Calculated properties

NiZnY2Se5 in Pm by r2SCAN+rVV10 → cell volume V (Z = 4) 866.5 Å³
CeLiCsO3 in Cmcm by r²SCAN → cell volume V 421.2 Å³, number of atoms in the cell 24, volume per atom 17.55 Å³